First-principles data

When amorphous Ni80Si20 is calculated with r2SCAN (remark: a learned potential made the glass; some cells are partly ordered), the vibrational entropy at 300 K is 3.39 k_B per atom and the zero-point energy is 40.7 meV/atom.